Calculated properties

DFT-r2SCAN run on NaBa4Lu3H6O6 (space group I4/mmm) finished: unit-cell volume (40 atoms) = 650.0 Å³, volume per atom = 16.25 Å³
DFT-r2SCAN run on Mg₂CdSTe₂ (space group #21) finished: unit-cell volume = 324.7 Å³, number of formula units Z = 2
rVV10 run on C₁₈H₁₂N₂O₂ (space group #5) finished: unit-cell volume (Z = 2) = 669.1 Å³
HSEsol run on Zn₂Cs₂Sb₄Te₉ (space group #12) finished: unit-cell volume = 1208 Å³, number of atoms in the cell = 34
DFT (LDA) run on NiAs-type PdTe finished: unit-cell volume (Z = 2) = 83.83 Å³
DFT-r2SCAN run on IrCsO₄ (space group #15) finished: unit-cell volume = 479.0 Å³, number of formula units Z = 4
DFT-r2SCAN run on ordered In₀.₂Al₀.₈ (space group #147) finished: unit-cell volume (30 atoms) = 545.4 Å³
rev-vdW-DF2 run on GePbCSn (space group R3m) finished: unit-cell volume (hexagonal axes, Z = 3) = 290.8 Å³
r2SCAN+rVV10 run on SbH₃F₈ (space group #4) finished: unit-cell volume = 264.7 Å³, number of atoms in the cell = 24, volume per atom = 11.03 Å³
DFT-r2SCAN run on AuNa₃Te₂ (space group #167) finished: unit-cell volume (hexagonal axes, Z = 6) = 1123 Å³
rVV10 run on Cd₃GeI₈ (space group #166) finished: unit-cell volume (hexagonal axes, Z = 3) = 1324 Å³
DFT (LDA) run on Al (space group #191) finished: unit-cell volume (1 atom) = 17.94 Å³, volume per atom = 17.94 Å³
HSE03 run on Pb₂In₄AgLiSr₂ (space group #38) finished: unit-cell volume (Z = 2) = 559.9 Å³
optB88-vdW run on Pt₄GeSi₃ (space group #4) finished: unit-cell volume = 259.4 Å³, number of formula units Z = 2
HSE03 run on BiRhMn (space group #216) finished: unit-cell volume (Z = 4) = 248.3 Å³
DFT-HSE06 run on NiTiSb (space group #129) finished: unit-cell volume = 98.28 Å³, number of atoms in the cell = 6
PBE+U run on Ni₂RbCs₂F₉ (space group #194) finished: unit-cell volume (28 atoms) = 511.3 Å³
DFT-r2SCAN run on Sc4Hf3Zr2 (space group P3m1) finished: unit-cell volume = 212.9 Å³, number of atoms in the cell = 9
GFN1-xTB (tight binding) run on Sn₃Si (space group #122) finished: unit-cell volume = 322.2 Å³, number of formula units Z = 4
DFT-PBEsol run on NbW3VC5 (space group P3m1) finished: unit-cell volume = 102.5 Å³, number of atoms in the cell = 10
DFT-PBEsol run on InPd₂Hf (space group #225) finished: unit-cell volume = 275.3 Å³, number of formula units Z = 4, volume per atom = 17.21 Å³
DFT-r2SCAN run on GaZn₂Sr₃ (space group #164) finished: unit-cell volume = 350.4 Å³, number of atoms in the cell = 12
DFT-PBEsol run on HgAg₂SiSe₂Te₂ (space group #6) finished: unit-cell volume = 443.2 Å³, number of formula units Z = 2
MEAM (force field) run on PtCo (space group #221) finished: unit-cell volume (2 atoms) = 26.34 Å³